Computed values

We ran r2SCAN on BaLaS2Cl (P4/nmm) and found that its crystallographic density D$_{x}$ is 4.239 g/cm3, its ⟨d$_{NN}$⟩ is 2.855 Å, its lattice constant a is 4.412 Å, its c-axis lattice parameter is 15.13 Å and its average of the 4 shortest interatomic distances from the Cl site is 3.024 Å.
When mobile holes (h⁺) in orthorhombic KAsO$_{2}$ (Pbcm, orthorhombic) is calculated with HSE06+SOC (remark: The holes are so heavy that they may hop rather than move in bands, which the calculation assumes), the Seebeck coefficient S at T = 600 K and doping concentration 1e+18 cm⁻³ is 836 μV/K, the Seebeck coefficient S at T = 600 K and doping concentration 1e+19 cm⁻³ is 637 μV/K, the Seebeck coefficient S at T = 600 K and doping concentration 1e+20 cm⁻³ is 439 μV/K and the Seebeck coefficient S at T = 600 K and doping concentration 1e+21 cm⁻³ is 242 μV/K.